AgGeSiP3 in Cm, (001) surface by r2SCAN -> adsorption energy of the undissociated NH3 molecule with the r²SCAN meta-GGA -0.76 eV